DFT results

* C2PtV5 [Immm]: PBEsol formation enthalpy -0.49 eV per atom